Task: estimate the r²SCAN result for Mg3CdO4 in Cmmm, No. 65.
Answer: Debye temperature from elastic constants 675.4 K

Q: What does vdW-DF3-opt2 give for scandium orthoaluminate in R3c, No. 161?
A: The Debye temperature from elastic constants is 775.8 K.